Computed values

PdSeS (P2₁/c, #14) was studied in GGA-PBEsol, where its cell volume V (12 atoms) equals 236.8 Å³. Within r2SCAN+rVV10, Nb₇Ir₆ (R3̄m, #166) is found to have a unit-cell volume (hexagonal axes) of 637.3 Å³, a number of formula units Z of 3 and a volume per atom of 16.34 Å³.